{"compound": "KHCl2", "space_group": "R-3m, rhombohedral", "method": "DFT (LDA)", "εs": 5.7}
{"compound": "KAg2PSe4", "space_group": "I222, orthorhombic", "method": "DFT-PBEsol", "remark": "without LO-TO splitting", "top zone-centre optical mode [1/cm]": 405}
{"compound": "Zn2CoF6", "space_group": "Pbcn", "method": "r2SCAN+U+rVV10", "mass density [g/cm³]": 4.97, "formation energy with respect to competing phases [meV atom⁻¹]": 7}
{"compound": "NiPtAg2O4", "space_group": "P2/m", "method": "DFT-r2SCAN", "lowest q = 0 optical phonon frequency ν_opt (minus sign if imaginary) [1/cm]": 12.93}
{"compound": "Mn4SnS8", "space_group": "R-3m, rhombohedral", "method": "DFT-r2SCAN", "shear modulus μ [GPa]": 28.9, "Young's modulus [GPa]": 70.3, "negative ratio of transverse to axial strain": 0.22, "mass density [g/cm³]": 3.69, "bulk modulus of elasticity [GPa]": 38.6, "universal anisotropic index": 0.58}
{"compound": "elpasolite Cs2NaMoCl6", "method": "r2SCAN + spin-orbit coupling", "orbital moment of Mo for c-axis magnetisation [μB]": -0.057, "local orbital moment on Mo for spin quantisation along the a axis [μB]": -0.057}
{"compound": "LaMgRhSn2", "space_group": "P4/nmm, tetragonal", "method": "DFT-r2SCAN", "DOS at the Fermi level (SOC included) [per eV per atom]": 0.41}
{"compound": "chalcopyrite ZnSiAs2", "space_group": "I-42d, tetragonal", "system": "antisite arsenic on the silicon sublattice, in the growth regime where the defect forms most readily", "method": "r2SCAN with HSE06 band edges", "defect formation energy at the valence band maximum (q = +1) [eV]": 0.08, "defect formation energy at the valence band maximum (q = 0) [eV]": 1.08, "defect formation energy at the valence band maximum (q = -1) [eV]": 2.51}
{"compound": "SrMg2Sb2(10-11) with a BaNiO3(10-10) overlayer, fit 2", "method": "r2SCAN+rVV10 with HSE06 band edges", "valence band lineup (BaNiO3 measured from SrMg2Sb2) [eV]": -2.88, "conduction band lineup (BaNiO3 measured from SrMg2Sb2) [eV]": -0.980}
{"compound": "zinc-blende MgO", "expt.": "MgO (Fm-3m): refractive index 1.71 (at 2000 nm); MgO (rocksalt, Fm-3m): exciton binding energy 145 meV", "method": "HSE06+BSE", "exciton binding energy (lowest direct state) [eV]": 0.660, "spectral position of the lowest-energy bright exciton [eV]": 4.532, "n(589 nm) with excitonic effects": 1.826}
{"compound": "Ba3CaHf2O8", "space_group": "P-3m1", "method": "TPSS", "calculated bandgap [eV]": 3.89}
{"compound": "MgHg3S4", "space_group": "P-43m, cubic", "method": "r2SCAN+rVV10", "calculated lowest direct bandgap [eV]": 0.76, "calculated Eg^SOC [eV]": 0.73}
{"compound": "Be3CrN4", "space_group": "Pmn21, orthorhombic", "method": "DFT-r2SCAN", "shear modulus μ [GPa]": 128, "Young's modulus [GPa]": 317}
{"compound": "amorphous Si0.4286N0.5714", "system": "tin on the silicon site", "method": "DFT-HSE06", "remark": "this method failed its lab check in oxides; a learned potential made the glass", "σ[ε(0/-1)] over sites, level referenced to the VBM [eV]": 0.21, "σ[ε(-1/-2)] over sites, level referenced to the VBM [eV]": 0.60, "σ[ε(0/-2)] over sites, level referenced to the VBM [eV]": 0.37}
{"compound": "Hf6GeBi2", "space_group": "P-62m, hexagonal", "method": "DFT-r2SCAN", "remark": "metallic, and in good metals electrons carry most of the heat", "Pugh's ductility index (B/G)": 2.25, "speed of longitudinal sound waves [km/s]": 3.80, "transverse sound velocity [km/s]": 2.01, "mean sound velocity vm [km/s]": 2.24, "ΘD [K]": 239, "glass limit of κ_lat [W/(m·K)]": 0.56}
{"compound": "KAuSe2", "space_group": "P4/mbm", "method": "r2SCAN+rVV10", "pressure derivative of the band gap [meV/GPa]": -62.5, "calculated band gap volume deformation potential [eV]": 1.62, "calculated V(∂Eg^dir/∂V) [eV]": 0.83, "bulk modulus of elasticity [GPa]": 26.0}